Computed values

At the r²SCAN+U level, monoclinic Mn₆O₁₁F [#8] shows a Curie Weiss temperature of 43 K.

At the r2SCAN meta-GGA level, monoclinic Ag₂CdGaF₈ [#10] shows a Curie Weiss temperature of 311 K.

At the r²SCAN+U level, corundum-type Co₄Nb₂O₉ shows a Curie Weiss temperature of -8.9 K. Measurements on it find a Curie-Weiss temperature of -10 K.

At the r²SCAN+U level, orthorhombic K₂VBr₂F₄ [#69] shows a Curie Weiss temperature of -0.28 K.

According to r²SCAN+U, CrHfNbO6 [P42nm] has a Curie Weiss temperature of -10 K.

According to r2SCAN meta-GGA, rhombohedral CuAuO₂ [#166] has a Curie Weiss temperature of 165 K.

According to r2SCAN meta-GGA, La12Co6Ga [Im-3] has a Curie Weiss temperature of 203 K.

According to r²SCAN+U, Ag5Cr2F12 [C2/m] has a Curie Weiss temperature of 21 K.

According to r²SCAN+U+rVV10, monoclinic InCrCl₆ [#5] has a Curie Weiss temperature of -8.8 K.

According to r²SCAN+rVV10, trigonal RbKTcCl₆ [#163] has a Curie Weiss temperature of -8.0 K.

According to r2SCAN meta-GGA, cubic Lu₃Ni₅O₁₂ [#230] has a Curie Weiss temperature of -214 K.

At the r2SCAN meta-GGA level, tetragonal TiVCu [#129] (remark: The state that began with all its spins parallel has lost its moments, and lies 17 meV per spin above this order in r2SCAN, which is far less than parallel spins do in the model. So its spins don't follow the model, and none of these values can be relied on) shows a Curie Weiss temperature of -509 K.

According to r²SCAN+U, monoclinic CoCr₃(PO₄)₄ [#6] has a Curie Weiss temperature of -108 K.

According to r²SCAN+U, monoclinic BaVAs₂O₈ [#14] has a Curie Weiss temperature of -1.4 K.

At the r²SCAN+U level, orthorhombic MnVSbO₆ [#60] shows a Curie Weiss temperature of 5.5 K.

According to r2SCAN meta-GGA, triclinic Gd₅Mo₂O₁₂ [#1] has a Curie Weiss temperature of -15 K.